First-principles data

crystal	symmetry	theory	remark	result
Y4MgTe5	I4/m	r2SCAN+rVV10	-	unit-cell volume 568.8 Å³; number of atoms in the cell 20; volume per atom 28.44 Å³
In2GaNAs2	Imm2	optB88-vdW	-	unit-cell volume 273.2 Å³; number of formula units Z 2
SrPbAsI	Pmm2	rev-vdW-DF2	-	unit-cell volume 189.3 Å³; number of formula units Z 1
BaCu2SiSe2Te2	C2	r²SCAN	-	unit-cell volume (16 atoms) 441.5 Å³
Co2Ni3B4	Immm	r²SCAN	-	unit-cell volume 148.9 Å³; number of formula units Z 2
Rh2NiInC	P4/mmm	r²SCAN	-	unit-cell volume (5 atoms) 64.50 Å³
R8 Sn	-	PBEsol	-	unit-cell volume (hexagonal axes) 725.3 Å³; number of atoms in the cell 24
Mo2GaC	P-6m2	PBEsol	-	unit-cell volume 51.29 Å³; number of formula units Z 1
K2NaCrAs2	Ibam	r²SCAN	-	unit-cell volume (24 atoms) 653.3 Å³
InMoO4(OH)	P-1	HSE06+D3	-	unit-cell volume 233.3 Å³; number of atoms in the cell 16
Ga(NH2)F2	C2/m	HSE06+D3	-	unit-cell volume (24 atoms) 251.8 Å³
SrMgSi	P42/mmc	PBEsol	-	unit-cell volume (6 atoms) 174.6 Å³
MgSnN2	R3m	PET-OMAD-S (machine-learned potential)	-	unit-cell volume (hexagonal axes, Z = 3) 168.8 Å³; volume per atom 14.07 Å³
Hf5MoNi4	P4/mmm	SevenNet-l3i5 (machine-learned potential)	-	unit-cell volume 166.0 Å³; number of atoms in the cell 10
LaGd2SnO	P4/mmm	r²SCAN	not the ground state	unit-cell volume 119.7 Å³; number of formula units Z 1; volume per atom 23.95 Å³
Na2LiCe3S6	C2/m	HSE06	-	unit-cell volume 581.3 Å³; number of formula units Z 2; volume per atom 24.22 Å³
Cs4PtAu3	P-3m1	r2SCAN+rVV10	-	unit-cell volume 300.1 Å³; number of atoms in the cell 8
BaMnNiP2	I-4m2	HSE06	-	unit-cell volume (10 atoms) 177.7 Å³
KLiO	Cmce	MACE-MPA-0+D3(BJ) (machine-learned potential)	-	unit-cell volume (24 atoms) 345.7 Å³
SrCa6Zn2	C2/m	r²SCAN	-	unit-cell volume 645.3 Å³; number of atoms in the cell 18
RbNaPb2As2	Cm	LDA	-	unit-cell volume 351.4 Å³; number of atoms in the cell 12
Ni2AuSn	Fm-3m	r²SCAN	-	unit-cell volume (Z = 4) 230.9 Å³
SiSn	Pm	PET-OMAD-S (machine-learned potential)	-	unit-cell volume (8 atoms) 213.7 Å³
CrAl	Fd-3m	SevenNet-0 (machine-learned potential)	-	unit-cell volume (16 atoms) 215.1 Å³; volume per atom 13.44 Å³